Calculated properties

[DFT-r2SCAN] indium aluminum arsenide InAl₃As₄ [Pmn2₁]: volume of the unit cell (16 atoms) = 385.9 Å³
[DFT-r2SCAN] Y₂AsO₂ [I4/mmm]: unit cell volume (Z = 2) = 181.9 Å³
[DFT-r2SCAN] hafnium niobium aluminum carbide HfNbAlC [P6₃mc]: conventional cell volume (Z = 2) = 123.2 Å³
[r²SCAN+rVV10] Ti4VSi3 [I4/mcm]: unit cell volume (32 atoms) = 466.2 Å³
[TPSSh] Au₂ZnSiTe₄ [I4̄]: unit cell volume (Z = 2) = 468.3 Å³, volume per atom = 29.27 Å³
[DFT-r2SCAN] Sm2YbCF4 [R-3m]: conventional cell volume (hexagonal axes) = 367.0 Å³, number of formula units Z = 3
[DFT-HSE06] KHSO₃ [P1̄]: volume of the conventional unit cell (12 atoms) = 170.7 Å³
[DFT-r2SCAN] iridium boride Ir₂B₃ [P6₃/mmc]: cell volume V (Z = 2) = 101.6 Å³
[PET-OMAD-S (machine-learned potential)] SnGePb5Si [P222]: volume of the unit cell (Z = 1) = 280.4 Å³
[DFT-PBEsol] Co4Fe [R-3m]: conventional cell volume (hexagonal axes, Z = 3) = 158.6 Å³
[rVV10] niobium dioxide (NbO₂) [P6₃/mmc]: unit cell volume = 151.6 Å³, number of atoms in the cell = 12
[DFT-r2SCAN] lanthanum magnesium ruthenium oxide La₂MgRuO₆ [R3̄]: cell volume V (hexagonal axes, 30 atoms) = 367.5 Å³